Computed values

CeIrGe3 (I4mm) by DFT-r2SCAN (remark: other calculations of this phase find no net moment) → magnetic moment per formula unit 0.69 μB
SrHCl (P4/nmm) by DFT-HSE06 → net magnetic moment 0.00 μB/formula unit
As2O3 (R3m) by DFT-r2SCAN → magnetic moment 0.00 μB per formula unit
PdSe (P42/m) by r2SCAN+rVV10 → total magnetic moment per formula unit 0.00 μB